Computed values

r²SCAN run on hexagonal Ti3Ta2Ge3 (P63/mcm) finished: energy above hull = 33 meV/atom, cohesive energy = 5.78 eV/atom, states at Fermi level = 0.65 per eV per atom, unenhanced Sommerfeld coefficient = 12.32 mJ/(mol K²), density = 9.01 g/cm³, formation energy with spin-orbit coupling = -0.585 eV/atom
r²SCAN run on trigonal Mg3Cu2 (P-3m1) finished: energy above hull = 101 meV/atom, cohesive energy = 2.58 eV/atom, states at Fermi level = 0.46 per eV per atom, unenhanced Sommerfeld coefficient = 5.40 mJ/(mol K²), density = 3.69 g/cm³